DFT results

According to HSE, Li2HgSiSe4 (space group I-42m, tetragonal) has a unit cell volume of 383.5 Å³ and a number of formula units Z of 2.
According to PET-MAD-S 1.6 (machine-learned potential), In3GaSe4 (space group I422, tetragonal) has a unit cell volume of 434.5 Å³ and a number of formula units Z of 2.
According to r²SCAN, NaGaUO5 (space group C2/c, monoclinic) has a unit cell volume of 466.2 Å³ and a number of atoms in the cell of 32.
At the r²SCAN level, GaBP2 (space group P-4m2, tetragonal) shows a unit cell volume (4 atoms) of 62.59 Å³.
According to HSE, Zr4SnC2Se (space group P-6m2) has a unit cell volume (8 atoms) of 136.5 Å³.
At the GGA-PBEsol level, CsLu2Br7 (space group Cmmm, orthorhombic) shows a unit cell volume of 674.3 Å³ and a number of atoms in the cell of 20.
At the HSEsol level, AgMg26Se26At (space group F-43m, cubic) shows a unit cell volume (Z = 4) of 5674 Å³.
At the MACE-MPA-0 (machine-learned potential) level, Ni3Si (space group Pm-3m, cubic) shows a unit cell volume of 43.08 Å³ and a number of atoms in the cell of 4.
At the r²SCAN+rVV10 level, Tb4O3Cl6 (space group P-31m, trigonal) shows a unit cell volume of 580.1 Å³, a number of atoms in the cell of 26 and a volume per atom of 22.31 Å³.
According to r²SCAN, KCrHfS4 (space group Pm, monoclinic) has a unit cell volume of 169.3 Å³ and a number of atoms in the cell of 7.
At the r²SCAN+rVV10 level, GaAl2Sb3 (space group Cc) shows a unit cell volume (Z = 4) of 694.6 Å³ and a volume per atom of 28.94 Å³.
At the GGA-PBEsol level, K2NaBi (space group P6_3/mmc, hexagonal) shows a unit cell volume of 310.5 Å³, a number of formula units Z of 2 and a volume per atom of 38.82 Å³.
At the GGA-PBEsol level, NiPdAs (space group P-62m, hexagonal) shows a unit cell volume of 123.0 Å³ and a number of formula units Z of 3.
At the r²SCAN level, LiLaYAuO6 (space group P2_1, monoclinic) shows a unit cell volume (20 atoms) of 241.6 Å³.
At the r²SCAN level, Li2MgTi4Pt4In4 (space group P-42m, tetragonal) shows a unit cell volume (15 atoms) of 254.4 Å³ and a volume per atom of 16.96 Å³.
According to MACE-MPA-0 (machine-learned potential), SnGe2Se2Te (space group Immm, orthorhombic) has a unit cell volume of 310.2 Å³, a number of atoms in the cell of 12 and a volume per atom of 25.85 Å³.